[r²SCAN with HSE06 band edges] SnCu4P10 (R3m), missing P atom (v_P), site 9b at 0.17 0.83 0.33, in the growth that favours it most: E_form (E_F at midgap) = 1.64 eV
[r²SCAN with HSE06 band edges] Ba4NaSb3O12 (Im-3m), missing Ba atom (v_Ba), in the growth that favours it most: E_form (E_F at midgap) = 2.88 eV
[r²SCAN+rVV10 with HSE06 band edges] ordered W0.5Mo0.5Se2 (Cmm2), Eu at the W position (Eu_W), in the growth that favours it most: E_form (E_F at midgap) = 3.72 eV
[r²SCAN+rVV10 with HSE06 band edges] BaYCuTe2Se (Cmcm), K on Ba's site, in the growth that favours it most: E_form (E_F at midgap) = 0.06 eV
[r²SCAN with HSE06 band edges] stannite ZnCu2GeS4 (I-42m), missing Cu atom (v_Cu), in the growth that favours it most: E_form (E_F at midgap) = 0.15 eV
[r²SCAN with HSE06 band edges] CdCu2GeSe3S (Cm), In at the Cd position (In_Cd), in the growth that favours it most: E_form (E_F at midgap) = 0.28 eV
[r²SCAN with HSE06 band edges] Li8N2Se (I4_1md), C at the N position (C_N), in the growth that favours it most: E_form (E_F at midgap) = 2.13 eV
[r²SCAN with HSE06 band edges] B2CS (I-42d), C-on-B antisite defect (C_B), in the growth that favours it most (remark: further charges may be stable): E_form (E_F at midgap) = 2.93 eV
[r²SCAN with HSE06 band edges] SnZnF6 (R-3), missing Zn atom (v_Zn), in the growth that favours it most: E_form (E_F at midgap) = 2.01 eV
[r²SCAN with HSE06 band edges] HfCu2Se3 (C2/m), Mg at the Cu position (Mg_Cu), site 4i at 0.04 0 0.16, in the growth that favours it most: E_form (E_F at midgap) = 1.10 eV
[r²SCAN with HSE06 band edges] CuAlS2 (P-4m2), S vacancy, in the growth that favours it most: E_form (E_F at midgap) = 2.22 eV
[r²SCAN+rVV10 with HSE06 band edges] Sb2S6O21 (P-1), interstitial H, in the growth that favours it most: E_form (E_F at midgap) = 0.99 eV
[r²SCAN+rVV10 with HSE06 band edges] K3AlAs2 (P-1), interstitial K, in the growth that favours it most: E_form (E_F at midgap) = 0.35 eV
[r²SCAN+rVV10 with HSE06 band edges] stannite-type SnHgCu2Te4, Li at the Hg position (Li_Hg), in the growth that favours it most: E_form (E_F at midgap) = 0.22 eV
[r²SCAN with HSE06 band edges] DyPS4 (I41/acd), Er on Dy's site, site 8b at 0 0.25 0.12, in the growth that favours it most (remark: further charges may be stable): E_form (E_F at midgap) = 0.08 eV
[r²SCAN+rVV10 with HSE06 band edges] AlSr3As3 (Cmce), C at the As position (C_As), site 8f at 0 0.21 0.4, in the growth that favours it most: E_form (E_F at midgap) = 1.77 eV